DFT results

| formula | space group | system | method | theoretical lowest direct bandgap [eV] | lab value |
|---|---|---|---|---|---|
| Ca2PBr | R-3m | at the lattice parameters of Ca2PI | WC | 1.790 | - |
| B1 PbSe | - | uniaxial strain ε = +2.4% along [001] | HSE06 | 0.781 | unstrained PbSe (rocksalt, Fm-3m): smallest direct gap = 0.29 eV (300 K, direct) |
| GaAl2P2Sb | P3m1 | - | GW (G0W0 from PBE) | 1.097 | - |
| InP | - | - | HSE06 | 1.333 | band gap = 1.34 eV (298 K) |